DFT results

LAK predicts that high-pressure orthorhombic iron tetraphosphide has a volume of the conventional unit cell of 291.2 Å³, a number of formula units Z of 4 and a volume per atom of 14.56 Å³.
r²SCAN-L gives Cu4 Rh1 Ti1 in No. 216 a volume of the conventional unit cell (24 atoms) of 305.8 Å³.
HISS+SOC predicts that Hf1 S6 Zr5 in No. 189 has a volume of the conventional unit cell of 232.6 Å³ and a number of atoms in the cell of 12.
r²SCANh gives O18 Pb2 Se5 V3 in No. 62 a volume of the conventional unit cell (Z = 4) of 1646 Å³ and a volume per atom of 14.70 Å³.
PET-OMat-S (machine-learned potential) predicts that Cu7 Ni3 in No. 12 has a volume of the conventional unit cell (Z = 2) of 228.4 Å³.
DFT-r2SCAN predicts that Ta4WMo3N8 in C2/m has a volume of the conventional unit cell of 333.2 Å³ and a number of formula units Z of 2.
r²SCAN+rVV10 predicts that As4Te3 in R-3m has a volume of the conventional unit cell (hexagonal axes) of 537.4 Å³, a number of atoms in the cell of 21 and a volume per atom of 25.59 Å³.
r²SCAN+D3 predicts that monoclinic thallium gallium diselenide (remark: D3 may have made this false) has a volume of the conventional unit cell of 1823 Å³ and a number of atoms in the cell of 64.
DFT-r2SCAN predicts that Fe1 N3 Np1 Rb1 in No. 2 has a volume of the conventional unit cell (12 atoms) of 221.6 Å³.
DFT-r2SCAN gives Ga1 Ni4 P1 Pt1 in No. 123 a volume of the conventional unit cell (Z = 1) of 84.49 Å³.
DFT-r2SCAN predicts that Li1 N3 Ta2 in No. 193 has a volume of the conventional unit cell (24 atoms) of 241.9 Å³.
r²SCAN+rVV10 predicts that F8 Se1 Ti1 in No. 2 has a volume of the conventional unit cell of 319.8 Å³ and a number of formula units Z of 2.
TPSS gives Ce1 Ti1 in No. 166 a volume of the conventional unit cell (hexagonal axes) of 128.6 Å³ and a number of formula units Z of 3.
DFT-PBEsol predicts that B1 Cu1 S4 Zn2 in No. 82 has a volume of the conventional unit cell (16 atoms) of 261.6 Å³ and a volume per atom of 16.35 Å³.
PET-OMat-S (machine-learned potential) predicts that Ir2TlGe2 in P-3m1 has a volume of the conventional unit cell of 94.09 Å³, a number of formula units Z of 1 and a volume per atom of 18.82 Å³.
DFT-r2SCAN predicts that PtPd5 in P-6m2 has a volume of the conventional unit cell (6 atoms) of 90.27 Å³ and a volume per atom of 15.05 Å³.